[RPA, on RPBE's structures] chalcopyrite CuAlTe2 (1 1 0) surface, sites: 1: hydrogen adsorption energy in the random phase approximation = 0.51 eV